| compound | space group | theory | remark | mixing enthalpy with respect to R-3m PdGaO₂ and R-3m PdAlO₂ [meV atom⁻¹] |
|---|---|---|---|---|
| Pd₃AlGa₂O₆ | C2/m, monoclinic | vdW-DF-cx | doubtful: it includes the strain energy of another functional's geometry | 4.055 |